First-principles data

| Crystal | Space group | Method | Remark | Energy relative to the composition-weighted average of Ga3AlP2As2 and Ga3AlSb2As2 in their Pm forms [meV per atom] |
|---|---|---|---|---|
| Ga3AlSbPAs2 | Pm | WC | doubtful: it includes the strain energy of another functional's geometry | 13.03 |